Computed values

We ran a learned potential, harmonic, at constant volume, on a structure that the potential relaxed and DFT didn't on BiInTe3 (space group R3m) and found that its harmonic vibrational heat capacity at T = 298 K using a machine-learning force field (MLFF) is 122.5 J/(mol K).
We ran PBEsol, harmonic, at constant volume on half-Heusler LiMgSb (space group F-43m) and found that its harmonic Cv(298 K) from PBEsol is 68.7 J/(mol K).
When D022 vanadium trialuminide (VAl3) (space group I4/mmm) is calculated with PET-OMAD-S (machine-learned potential), the S(298.15 K) is 85.20 J/(mol K).
We ran DFT-PBEsol on BaMg2Si2 (space group I4/mmm) and found that its lowest zone-centre optic mode frequency (negative when imaginary) is 111.2 cm-1, its average linear thermal expansion coefficient at 300 K is 14.54 ×10⁻⁶ K⁻¹, its thermodynamic Grüneisen parameter γth at 300 K is 1.398, its molar heat capacity at constant pressure and 300 K is 118.15 J/(mol K) and its S(298.15 K) is 153.50 J/(mol K).
We ran PET-OMAD-S (machine-learned potential) on shandite-type Ni3Pb2Se2 (space group R-3m) and found that its S(298.15 K) is 306.32 J/(mol K).
We ran PBEsol, quasi-harmonic to first order, at constant pressure, with the electrons' part, if any on KNO (space group P21/c) and found that its molar heat capacity Cp at 300 K using the PBEsol functional is 60.3 J/(mol K).
When Al3NP2 (space group P3m1) is calculated with PET-OMAD-S (machine-learned potential), the lowest zone-centre optic mode frequency (negative when imaginary) is 86.27 cm-1, the average linear thermal expansion coefficient at 300 K is 6.528 ×10⁻⁶ K⁻¹, the linear thermal expansion coefficient perpendicular to the c axis at 300 K is 12.72 ×10⁻⁶ K⁻¹, the linear thermal expansion coefficient parallel to the c axis at 300 K is -5.853 ×10⁻⁶ K⁻¹, the thermodynamic Grüneisen parameter γth at 300 K is 0.979 and the molar heat capacity at constant pressure and 300 K is 119.70 J/(mol K).
We ran a learned potential, harmonic, on a structure that the potential relaxed and DFT didn't on dolomite-type BaTi(BO3)2 (space group R-3) and found that its upper-to-lower edge frequency ratio of the lowest phonon band gap (machine-learning potential, 1 if no gap) is 1.15, its MLIP zero-point energy E_ZPE is 95.7 meV/atom and its S_vib (298 K, MLIP) is 175 J/(mol K).